r²SCAN gives CuBS2 (space group I-42d) (partner: Ag(001)) a work of adhesion to Ag(001) by r2SCAN of 0.27 J/m².